Computed values

Calculations on lithium-intercalated graphite (LiC6) with DFT (r2SCAN) yield a −ΔE for reaction with Mg(s) of 0.00 eV per Mg atom and a relative mass increase Δm/m_0 for the first Mg uptake step of 0.0 %. With r²SCAN+rVV10, we obtain for C14H11NO2 (space group P-1) a hydrostatic pressure coefficient of the energy gap of -98.0 meV/GPa, a calculated band gap volume deformation potential of 1.30 eV, a calculated direct band gap deformation potential ∂E_g,dir/∂ln V of 1.42 eV and a B of 13.3 GPa. Calculations on Rb2Pu3TiO12 (space group R-3m) with DFT (r2SCAN) yield a valence-band hole effective mass within the ab plane of 2.5 m0. With DFT (r2SCAN), we obtain for Li3Y2PuSe6 (space group C2/m) an energy above hull (E_hull) of 0.0 meV/atom, a cohesive energy E_c of 4.51 eV atom⁻¹, a crystal density of 5.37 g/cm³ and a spin-orbit-corrected formation energy per atom of -1.885 eV atom⁻¹. With r²SCAN+rVV10 with HSE06 band edges, we obtain for a Mg-on-Sc substitution (MgSc) in Sr3ScP3 (space group P21/c, monoclinic) a zero-phonon line for electron capture in charge state 0 of 1.76 eV, a Franck-Condon shift d_FC for capture of an electron by a center of charge 0 of 0.38 eV, a ⟨ħω⟩ (e⁻ capture, initial q = 0) of 25 meV, a lower bound on the Huang–Rhys factor S for electron capture in charge state 0 of 15.3, a classical nonradiative multiphonon (NMP) barrier for electron capture in charge state 0 of 1.28 eV and a PL band maximum ħω_max for radiative capture of a CBM electron in charge state 0 of 1.39 eV. With DFT-PBEsol, we obtain for In2BiAs (space group P-4m2) a lowest ω_opt(Γ) (< 0 if imaginary) of 31.25 cm^-1. With r²SCAN+rVV10, we obtain for C10H8Cl2F4Hg2O2 (space group P-1, triclinic) an energy above hull (E_hull) of 314 meV/atom, a cohesive energy E_c of 4.42 eV atom⁻¹, a crystal density of 3.44 g/cm³ and a spin-orbit-corrected formation energy per atom of -0.522 eV atom⁻¹. With DFT-PBEsol, we obtain for TaAlSi (space group P3112) a formation energy of -0.4 eV atom⁻¹. With PET-OMat-S (machine-learned potential), we obtain for CsVS2 (space group C2/c, monoclinic) (on the lattice of CsVSe2) a lowest ω_opt(Γ) (< 0 if imaginary) of 24.44 cm^-1. Calculations on RbLaCr2O8 (space group P4/nnc) with DFT (r2SCAN) yield a CBM effective mass of 2.20 m0. With HSE06 + SOC, we obtain for the SiGe (Ge fraction 0.96875)/ZnSTe (Te fraction 0.625) heterojunction, coherently strained to (110)-oriented In0.125Ga0.875As (remark: this method failed a lab check: barrier for electrons) a conduction band offset of ZnS0.375Te0.625 with respect to Si0.03125Ge0.96875 of 0.449 eV. Calculations on GeNTe (space group Cm, monoclinic) with r²SCAN+rVV10 yield a B_0 of 13 GPa. With r²SCAN+rVV10, we obtain for La3BiN (space group Pm-3m, cubic) a mean La Bader volume of 24.5 Å³, a mean Bi Bader volume of 44.0 Å³ and a mean N Bader volume of 14.6 Å³. With DFT (r2SCAN), we obtain for Sc11Cu4Al9 (space group Cmmm, orthorhombic) a magnetic moment per atom of 0.0 Bohr magnetons per atom. Calculations on Mg4GeSi (space group P4/mmm, tetragonal) with HSE06 + SOC yield an undoped Seebeck coefficient at 300 K of -113 μV K⁻¹, an undoped Seebeck coefficient at 600 K of -16 μV K⁻¹ and an undoped Seebeck coefficient at 900 K of -1 μV K⁻¹. Calculations on ScPtPdZn (space group I-4m2, tetragonal) with MACE-MPA-0 (machine-learned potential) (remark: without LO-TO splitting) yield a highest Γ-point phonon frequency of 227 cm^-1. Calculations on Mg2Cd3SSe4 (space group R3m, rhombohedral) (-1.5% biaxial strain in the (0001) plane) with DFT-PBEsol yield a lowest ω_opt(Γ) (< 0 if imaginary) of 23.67 cm^-1. Calculations on interstitial H in Sc2S3 (space group Fddd) (in the growth that favours it most) with r²SCAN with HSE06 band edges (remark: further charges may be stable) yield a defect formation energy ΔH_D,q (q = +1, E_F = E_V) of -0.10 eV and a defect formation energy ΔH_D,q (q = -1, E_F = E_V) of 3.75 eV. With hybrid DFT (HSE06), we obtain for LaSc2NC2 (space group P-3m1, trigonal) (on the lattice of LaSc2NO2) a lowest ω_opt(Γ) (< 0 if imaginary) of 114.0 cm^-1. Calculations on CrSnSe3 (space group R-3, rhombohedral) with DFT (r2SCAN) yield a volume scaling exponent of the magnetic moment of 0.70 and a B of 63.7 GPa. Calculations on Hf3Pt4Sb4 (space group I-42m, tetragonal) with DFT (r2SCAN) yield an energy above hull (E_hull) of 0.0 meV/atom, a cohesive energy E_c of 5.69 eV atom⁻¹, a crystal density of 11.87 g/cm³ and a spin-orbit-corrected formation energy per atom of -0.952 eV atom⁻¹. With DFT (r2SCAN), we obtain for HfIr2 (space group I41/amd, tetragonal) a formation energy of -0.9 eV atom⁻¹. With hybrid DFT (HSE06), we obtain for the complex formed by a Li-on-Ga substitution and a F-on-O substitution (LiGa–FO) in monoclinic gallia an E(+1/+2) - E_VBM of 0.29 eV, an E_CBM - E(+1/+2) of 3.89 eV, an E(0/+1) - E_VBM of 1.05 eV, an E_CBM - E(0/+1) of 3.13 eV, an E(-1/0) - E_VBM of 1.34 eV and an E_CBM - E(-1/0) of 2.84 eV. Calculations on BeCdSnO4 (space group I-4) with SevenNet-0+D3(BJ) (machine-learned potential) yield a lowest ω_opt(Γ) (< 0 if imaginary) of 103.2 cm^-1.